## NiAs-type zirconium monotelluride
GGA-PBEsol results
remark: doubtful
mean Fermi velocity: 3.273 10⁵ m/s

## intermetallic TiOsFeAl in F-43m, cubic, +3.6% (001) biaxial strain
r2SCAN meta-GGA results
remark: doubtful
mean Fermi velocity: 2.655 10⁵ m/s
spin polarisation near the Fermi level: -51.43 %
orbital moment of the most magnetic element: 0.086 μB
energy relative to the unstrained cell: 26.87 meV/atom